DFT results

crystal & symmetry & functional & result \\
\hline
Na$_5$AgP$_2$ & P6$_3$/mmc & r2SCAN & silver 4d occupation number per atom 9.8; centre of gravity of the occupied Ag 4d states with respect to the top of the valence band -4.73 eV; phosphorus 3p occupation number per atom 4.6; centre of gravity of the occupied P 3p states with respect to the top of the valence band -1.33 eV \\
TiFeGe & Pnma & r2SCAN & germanium 4p occupation number per atom 3.3; Ge 4p-band center vs. E$_F$ (occupied states) -3.64 eV \\
Pt$_6$Zn$_5$Ge & Immm & r2SCAN & germanium 4p occupation number per atom 3.1; Ge 4p-band center vs. E$_F$ (occupied states) -5.37 eV \\
CrFe14Ga & Cmmm & r2SCAN & chromium 3d occupation number per atom 5.0; Cr 3d-band center vs. E$_F$ (occupied states) -3.18 eV; iron 3d occupation number per atom 6.8; Fe 3d-band center vs. E$_F$ (occupied states) -2.52 eV; gallium 4s occupation number per atom 1.3; Ga 4s-band center vs. E$_F$ (occupied states) -7.85 eV \\
InPS$_4$ & C2/m & r²SCAN+rVV10 & indium 5s occupation number per atom 0.9; centre of gravity of the occupied In 5s states with respect to the top of the valence band -6.13 eV; indium 5p occupation number per atom 1.5; phosphorus 3p occupation number per atom 2.8; sulfur 3p occupation number per atom 4.5; centre of gravity of the occupied S 3p states with respect to the top of the valence band -2.62 eV \\
NbNi$_{12}$Sb$_3$ & P4/mmm & r2SCAN & antimony 5p occupation number per atom 3.6; Sb 5p-band center vs. E$_F$ (occupied states) -5.42 eV \\
Fe3Pd6Pt & P21/m & r2SCAN & iron 3d occupation number per atom 6.4; Fe 3d-band center vs. E$_F$ (occupied states) -3.91 eV; palladium 4d occupation number per atom 9.3; Pd 4d-band center vs. E$_F$ (occupied states) -3.13 eV; platinum 5d occupation number per atom 9.1; Pt 5d-band center vs. E$_F$ (occupied states) -3.08 eV \\
IrHgIn$_3$ & Pm$\bar{3}$m & r2SCAN & iridium 5d occupation number per atom 8.1; Ir 5d-band center vs. E$_F$ (occupied states) -2.95 eV; mercury 5d occupation number per atom 10; Hg 5d-band center vs. E$_F$ (occupied states) -7.20 eV; indium 5s occupation number per atom 1.4; In 5s-band center vs. E$_F$ (occupied states) -5.29 eV \\
Sc$_2$ZrZn$_6$ & P6/mmm & r2SCAN & scandium 3d occupation number per atom 2.2; Sc 3d-band center vs. E$_F$ (occupied states) -1.66 eV; zirconium 4d occupation number per atom 3.7; Zr 4d-band center vs. E$_F$ (occupied states) -1.78 eV; zinc 3d occupation number per atom 9.9; Zn 3d-band center vs. E$_F$ (occupied states) -7.31 eV \\
Na$_2$PaPuS$_4$ & P2/m & r2SCAN & protactinium 6d occupation number per atom 2.4; protactinium 5f occupation number per atom 1.8; Pa 5f-band center vs. E$_F$ (occupied states) -1.30 eV; plutonium 6d occupation number per atom 1.9; plutonium 5f occupation number per atom 5.5; Pu 5f-band center vs. E$_F$ (occupied states) -0.95 eV \\
BaSrAl$_2$ & Amm2 & r2SCAN & barium 5p occupation number per atom 6.0; Ba 5p-band center vs. E$_F$ (occupied states) -13.97 eV; aluminum 3p occupation number per atom 2.9; Al 3p-band center vs. E$_F$ (occupied states) -1.39 eV \\
SrCu$_3$O$_4$ & Pm$\bar{3}$n & r²SCAN+U & copper 3d occupation number per atom 9.3; centre of gravity of the occupied Cu 3d states with respect to the top of the valence band -4.09 eV; oxygen 2p occupation number per atom 5.1; centre of gravity of the occupied O 2p states with respect to the top of the valence band -2.81 eV \\
Lu$_5$Tc$_2$O$_{12}$ & C2/m & r2SCAN & lutetium 5d occupation number per atom 1.2; centre of gravity of the occupied Lu 5d states with respect to the top of the valence band -3.79 eV; lutetium 4f occupation number per atom 14; centre of gravity of the occupied Lu 4f states with respect to the top of the valence band -2.82 eV; technetium 4d occupation number per atom 4.7; centre of gravity of the occupied Tc 4d states with respect to the top of the valence band -4.37 eV \\
Ba3SnCl8 & I4/mmm & r²SCAN+rVV10 & barium 5p occupation number per atom 6.0; centre of gravity of the occupied Ba 5p states with respect to the top of the valence band -10.94 eV; tin 5s occupation number per atom 2.0; centre of gravity of the occupied Sn 5s states with respect to the top of the valence band -4.25 eV; tin 5p occupation number per atom 1.2; chlorine 3p occupation number per atom 5.7 \\
Y3AsTe3 & P63/m & r²SCAN+rVV10 & yttrium 4d occupation number per atom 1.8; arsenic 4s occupation number per atom 1.6; centre of gravity of the occupied As 4s states with respect to the top of the valence band -10.20 eV; arsenic 4p occupation number per atom 4.1; centre of gravity of the occupied As 4p states with respect to the top of the valence band -2.11 eV; tellurium 5s occupation number per atom 1.7 \\
cubic double perovskite barium zinc tungstate & - & r2SCAN & barium 5p occupation number per atom 5.9; centre of gravity of the occupied Ba 5p states with respect to the top of the valence band -10.26 eV; zinc 3d occupation number per atom 10; centre of gravity of the occupied Zn 3d states with respect to the top of the valence band -4.24 eV; tungsten 5d occupation number per atom 3.1; centre of gravity of the occupied W 5d states with respect to the top of the valence band -3.94 eV \\
Cs$_2$RbPbF$_6$ & R$\bar{3}$m & r2SCAN & cesium 5p occupation number per atom 5.9; centre of gravity of the occupied Cs 5p states with respect to the top of the valence band -6.94 eV; rubidium 4p occupation number per atom 6.0; centre of gravity of the occupied Rb 4p states with respect to the top of the valence band -9.22 eV; lead 6s occupation number per atom 1.3; centre of gravity of the occupied Pb 6s states with respect to the top of the valence band -5.87 eV \\
Cu$_2$Zn$_3$(SO$_4$)$_2$(OH)$_6$·4H$_2$O & P$\bar{1}$ & r²SCAN+U & copper 3d occupation number per atom 9.2; centre of gravity of the occupied Cu 3d states with respect to the top of the valence band -3.10 eV; zinc 3d occupation number per atom 10; centre of gravity of the occupied Zn 3d states with respect to the top of the valence band -4.15 eV; hydrogen 1s occupation number per atom 0.3; centre of gravity of the occupied H 1s states with respect to the top of the valence band -7.34 eV \\
La$_2$Ga$_3$Si & P$\bar{6}$m2 & r2SCAN & gallium 4p occupation number per atom 2.2; Ga 4p-band center vs. E$_F$ (occupied states) -2.60 eV; silicon 3p occupation number per atom 2.8; Si 3p-band center vs. E$_F$ (occupied states) -3.07 eV \\
Tl$_5$ScSe$_4$ & C2/m & r²SCAN+rVV10 & thallium 6s occupation number per atom 1.7; centre of gravity of the occupied Tl 6s states with respect to the top of the valence band -5.29 eV; thallium 6p occupation number per atom 1.1; scandium 3d occupation number per atom 1.6; selenium 4p occupation number per atom 4.6; centre of gravity of the occupied Se 4p states with respect to the top of the valence band -2.51 eV \\
Ti$_2$InC MAX phase & - & r2SCAN & titanium 3d occupation number per atom 2.8; Ti 3d-band center vs. E$_F$ (occupied states) -2.23 eV; indium 5s occupation number per atom 1.2; In 5s-band center vs. E$_F$ (occupied states) -5.44 eV; indium 5p occupation number per atom 2.3; In 5p-band center vs. E$_F$ (occupied states) -2.82 eV \\
Cd3ZnTe4 & I-42m & r²SCAN+rVV10 & tellurium 5p occupation number per atom 5.1; centre of gravity of the occupied Te 5p states with respect to the top of the valence band -2.10 eV \\
RbAgMn2Br6 & C2/c & r²SCAN+U+rVV10 & rubidium 4p occupation number per atom 6.0; centre of gravity of the occupied Rb 4p states with respect to the top of the valence band -9.31 eV; silver 4d occupation number per atom 9.9; centre of gravity of the occupied Ag 4d states with respect to the top of the valence band -1.81 eV; manganese 3d occupation number per atom 5.2; centre of gravity of the occupied Mn 3d states with respect to the top of the valence band -3.24 eV \\
Tb$_{11}$Pd$_4$In$_9$ & Cmmm & r2SCAN & indium 5p occupation number per atom 2.3; In 5p-band center vs. E$_F$ (occupied states) -2.15 eV \\
Ca$_2$CuAu$_3$ & Fmmm & r2SCAN & copper 3d occupation number per atom 9.9; Cu 3d-band center vs. E$_F$ (occupied states) -2.58 eV; gold 5d occupation number per atom 9.8; Au 5d-band center vs. E$_F$ (occupied states) -4.68 eV \\
Co2Ni7Pt2 & C2/m & r2SCAN & cobalt 3d occupation number per atom 7.7; Co 3d-band center vs. E$_F$ (occupied states) -2.93 eV; nickel 3d occupation number per atom 8.8; Ni 3d-band center vs. E$_F$ (occupied states) -2.24 eV; platinum 5d occupation number per atom 9.0; Pt 5d-band center vs. E$_F$ (occupied states) -3.97 eV \\
Hf$_3$Tc$_2$In & P4/mmm & r2SCAN & hafnium 5d occupation number per atom 3.0; Hf 5d-band center vs. E$_F$ (occupied states) -2.26 eV; technetium 4d occupation number per atom 6.2; Tc 4d-band center vs. E$_F$ (occupied states) -2.00 eV; indium 5s occupation number per atom 1.1; In 5s-band center vs. E$_F$ (occupied states) -6.39 eV \\
MgAu5Ga & P4/mmm & r2SCAN & gold 5d occupation number per atom 9.7; Au 5d-band center vs. E$_F$ (occupied states) -4.71 eV; gallium 4s occupation number per atom 1.4; Ga 4s-band center vs. E$_F$ (occupied states) -7.06 eV; gallium 4p occupation number per atom 2.6; Ga 4p-band center vs. E$_F$ (occupied states) -4.13 eV \\
Ga$_5$Al$_3$ & C2/m & r2SCAN & gallium 4s occupation number per atom 1.2; Ga 4s-band center vs. E$_F$ (occupied states) -5.47 eV; gallium 4p occupation number per atom 1.9; Ga 4p-band center vs. E$_F$ (occupied states) -4.54 eV; aluminum 3p occupation number per atom 1.8; Al 3p-band center vs. E$_F$ (occupied states) -4.86 eV \\
Ni$_2$FeTe$_3$ & P2$_1$/m & r²SCAN+rVV10 & nickel 3d occupation number per atom 8.9; Ni 3d-band center vs. E$_F$ (occupied states) -2.11 eV; iron 3d occupation number per atom 6.6; Fe 3d-band center vs. E$_F$ (occupied states) -3.29 eV; tellurium 5s occupation number per atom 1.9; Te 5s-band center vs. E$_F$ (occupied states) -11.81 eV \\
MnHfTaO$_6$ & P4$_2$nm & r²SCAN+U & manganese 3d occupation number per atom 4.9; centre of gravity of the occupied Mn 3d states with respect to the top of the valence band -3.81 eV; hafnium 5d occupation number per atom 1.6; centre of gravity of the occupied Hf 5d states with respect to the top of the valence band -4.36 eV; tantalum 5d occupation number per atom 2.3; centre of gravity of the occupied Ta 5d states with respect to the top of the valence band -4.76 eV \\
Ag$_2$CdSiTe$_3$Se & Cm & r²SCAN+rVV10 & silver 4d occupation number per atom 9.9; centre of gravity of the occupied Ag 4d states with respect to the top of the valence band -3.88 eV; cadmium 4d occupation number per atom 10; centre of gravity of the occupied Cd 4d states with respect to the top of the valence band -8.86 eV; silicon 3p occupation number per atom 2.4; tellurium 5s occupation number per atom 1.8 \\